{"formula": "Hf₀.₆₂₉Zr₀.₃₇₁S₂", "sg": "P3̄m1", "case": "random solid solution", "xc": "HSE06 hybrid DFT", "gaps to the conduction edge at other points (M) [eV]": 1.90, "gaps to the conduction edge at other points (near k = (0, 0.29, 0.26)) [eV]": 2.11}
{"formula": "Lu₀.₇₅Tb₀.₂₅VO₄", "sg": "I4₁/amd", "case": "random solid solution", "xc": "HSE06 hybrid DFT", "remark": "4f levels left out", "gaps to the conduction edge at other points (near k = (0, 0, 0.2)) [eV]": 4.64}
{"formula": "CuAl₀.₈₇₅In₀.₁₂₅S₂", "sg": "I4̄2d", "case": "random solid solution", "xc": "HSE06 hybrid DFT", "gaps to the conduction edge at other points (zone-boundary point k = (0, 0, 1)) [eV]": 3.23}